Computed values

Hf3Zr2In2 (C2/m) by r²SCAN → calculated band gap 0.00 eV
Mo2Ru3Ag2Rh (Amm2) by HSE → calculated band gap 0.00 eV
Pt5Sn (Cmmm) by MVS → calculated band gap 0.00 eV
Mg3HgTe4 (P-43m) by revPBE0 → calculated band gap 2.66 eV
SrC2 (Immm) by r²SCAN → calculated band gap 2.92 eV
Mg2InTaO6 (R3) by r²SCAN → calculated band gap 4.46 eV
CaBeSi2N4 (I-4) by B3PW91 → calculated band gap 4.79 eV
HfV2Ta6C6 (Immm), -3.6% biaxial strain in the (010) plane, other dimensions held by r²SCAN → calculated band gap 0.00 eV
CsNaMnBr4 (P21/m) by r2SCAN+U+rVV10 → calculated band gap 4.12 eV
MgAs4O8 (P-1) by HSE06+D3(BJ) → calculated band gap 2.45 eV
AgInW2O8 (C2/c) by HSE → calculated band gap 3.30 eV [measured: AgInW2O8 (phase not stated): band gap 3.12 eV]
CsAgSiF6 (P312) by HSE → calculated band gap 5.45 eV
Sr2In7Si (P-4m2) by r²SCAN → calculated band gap 0.00 eV
Sr4AlTaO8 (Cmmm) by HSE → calculated band gap 4.97 eV
Ba5Se4Te (Immm) by HLE16 → calculated band gap 3.17 eV
KPaO2S (P4mm) by HSE → calculated band gap 3.65 eV
Zr2NbIr (Ama2), on the lattice of Ta2NbIr by r2SCAN+D3(BJ)-ATM → calculated band gap 0.00 eV
TiZr2C2 (Immm), +1% biaxial strain in the (001) plane by HSE → calculated band gap 0.00 eV
PtSeTe (C2/m) by HSE → calculated band gap 0.00 eV
Ce2Ag5CdTe6 (P1) by r2SCAN+rVV10 → calculated band gap 0.12 eV
PbFe2V2O8F2 (C2/m) by HSE → calculated band gap 3.13 eV
CuPt-ordered GaAlAs2 by HSE → calculated band gap 1.75 eV
Y2AgAuO4 (P-6m2) by HSE → calculated band gap 3.44 eV
Cu3VSeS3 (R3m) by r²SCAN → calculated band gap 1.11 eV
InCrF6 (R-3) by HSE → calculated band gap 5.18 eV
Rb3Sc3HfS8 (R-3m) by HSE → calculated band gap 2.50 eV
W3Ge (Pm-3n) by AM05 → calculated band gap 0.00 eV
CaLa2GeN (P4/mmm), on the lattice of CaLa2SnN by HISS → calculated band gap 0.00 eV
calcium copper selenite (C2/c) by HSE → calculated band gap 3.95 eV
InAl5P4As2 (P3m1), on the lattice of InAl5P4Sb2 by HSE12s → calculated band gap 1.41 eV
CuSb (P-3m1), no spin by r²SCAN → calculated band gap 0.00 eV
InGa2P3 (I-4m2) by TPSS → calculated band gap 1.32 eV